Computed values

crystal; space group; theory; intrinsic (phonon-limited) resistivity along the easy transport direction at room temperature [μΩ·cm]; electrical resistivity anisotropy ratio (max/min); Ziman resistivity ρe-ph at T = 77 K [μΩ·cm]; phonon-limited (1/ρ)(dρ/dT) at room temperature [% per K]; Drude scattering time τ at room temperature [fs]; Drude plasma frequency ωp from PBEsol [eV]
SrGaGe; P6₃/mmc; DFT (PBEsol); 83.28; 1.45; 21.38; 0.346; 5.8; 2.83
BaPd₂In; Pmmn; DFT (PBEsol); 8.70; 5.48; 3.08; 0.343; 18.8; 4.24
Y₃InN₂; P6₃/mmc; DFT (PBEsol); 18.69; 15.38; 5.04; 0.366; 11.6; 3.95